DFT results

| Crystal | Space group | Theory | Result |
|---|---|---|---|
| LiLa2ReO6 | P21/c, No. 14 | r2SCAN meta-GGA | rms displacement u_rms of Re along [100] at T = 298 K 0.064 Å; square root of the b-axis mean-square displacement of Re at 298 K 0.066 Å; Re c-axis RMS displacement at 298 K 0.064 Å; rms displacement u_rms of O along [100] at T = 298 K 0.091 Å; square root of the b-axis mean-square displacement of O at 298 K 0.093 Å; O c-axis RMS displacement at 298 K 0.089 Å |
| SrScO(AsO4) | C2/c, No. 15 | r2SCAN meta-GGA | rms displacement u_rms of As along [100] at T = 298 K 0.067 Å; square root of the b-axis mean-square displacement of As at 298 K 0.066 Å; As c-axis RMS displacement at 298 K 0.073 Å; rms displacement u_rms of O along [100] at T = 298 K 0.102 Å; square root of the b-axis mean-square displacement of O at 298 K 0.090 Å; O c-axis RMS displacement at 298 K 0.099 Å |
| Zr2FePtBi2 | I-42d, No. 122 | r2SCAN meta-GGA | Zr c-axis RMS displacement at 298 K 0.070 Å; u_rms,⊥c(Zr, 298 K) 0.070 Å; Fe c-axis RMS displacement at 298 K 0.070 Å; u_rms,⊥c(Fe, 298 K) 0.071 Å; Pt c-axis RMS displacement at 298 K 0.069 Å; u_rms,⊥c(Pt, 298 K) 0.068 Å |
| W5N6 | P63/mcm, No. 193 | r2SCAN meta-GGA | W c-axis RMS displacement at 298 K 0.037 Å; u_rms,⊥c(W, 298 K) 0.040 Å; N c-axis RMS displacement at 298 K 0.053 Å; u_rms,⊥c(N, 298 K) 0.054 Å |
| Ag2HgGeTe3Se | Cm, No. 8 | r2SCAN+rVV10 | rms displacement u_rms of Ag along [100] at T = 298 K 0.199 Å; square root of the b-axis mean-square displacement of Ag at 298 K 0.212 Å; Ag c-axis RMS displacement at 298 K 0.226 Å; rms displacement u_rms of Hg along [100] at T = 298 K 0.229 Å; square root of the b-axis mean-square displacement of Hg at 298 K 0.170 Å; Hg c-axis RMS displacement at 298 K 0.202 Å |
| Ca2TaWO6 | P21/c, No. 14 | r2SCAN+U | rms displacement u_rms of Ca along [100] at T = 298 K 0.082 Å; square root of the b-axis mean-square displacement of Ca at 298 K 0.079 Å; Ca c-axis RMS displacement at 298 K 0.087 Å; rms displacement u_rms of Ta along [100] at T = 298 K 0.054 Å; square root of the b-axis mean-square displacement of Ta at 298 K 0.053 Å; Ta c-axis RMS displacement at 298 K 0.055 Å |
| Rb3PtH5 | P4/mbm, No. 127 | r2SCAN meta-GGA | Rb c-axis RMS displacement at 298 K 0.193 Å; u_rms,⊥c(Rb, 298 K) 0.196 Å; Pt c-axis RMS displacement at 298 K 0.135 Å; u_rms,⊥c(Pt, 298 K) 0.148 Å; H c-axis RMS displacement at 298 K 0.210 Å; u_rms,⊥c(H, 298 K) 0.259 Å |
| MnFeB3 | Cmcm, No. 63 | r2SCAN meta-GGA | rms displacement u_rms of B along [100] at T = 298 K 0.068 Å; square root of the b-axis mean-square displacement of B at 298 K 0.061 Å; B c-axis RMS displacement at 298 K 0.057 Å |
| LuCu2O4 | C2/c, No. 15 | r2SCAN meta-GGA | rms displacement u_rms of O along [100] at T = 298 K 0.076 Å; square root of the b-axis mean-square displacement of O at 298 K 0.065 Å; O c-axis RMS displacement at 298 K 0.075 Å |
| BaVO2(AsO4) | P21/c, No. 14 | r2SCAN meta-GGA | rms displacement u_rms of As along [100] at T = 298 K 0.098 Å; square root of the b-axis mean-square displacement of As at 298 K 0.077 Å; As c-axis RMS displacement at 298 K 0.078 Å; rms displacement u_rms of O along [100] at T = 298 K 0.123 Å; square root of the b-axis mean-square displacement of O at 298 K 0.103 Å; O c-axis RMS displacement at 298 K 0.112 Å |
| CaInAlS4 | Cmcm, No. 63 | r2SCAN meta-GGA | rms displacement u_rms of Al along [100] at T = 298 K 0.110 Å; square root of the b-axis mean-square displacement of Al at 298 K 0.097 Å; Al c-axis RMS displacement at 298 K 0.104 Å; rms displacement u_rms of S along [100] at T = 298 K 0.143 Å; square root of the b-axis mean-square displacement of S at 298 K 0.104 Å; S c-axis RMS displacement at 298 K 0.113 Å |
| CuAlGeTe4 | I-4, No. 82 | r2SCAN+rVV10 | Cu c-axis RMS displacement at 298 K 0.132 Å; u_rms,⊥c(Cu, 298 K) 0.127 Å; Al c-axis RMS displacement at 298 K 0.109 Å; u_rms,⊥c(Al, 298 K) 0.117 Å; Ge c-axis RMS displacement at 298 K 0.106 Å; u_rms,⊥c(Ge, 298 K) 0.105 Å |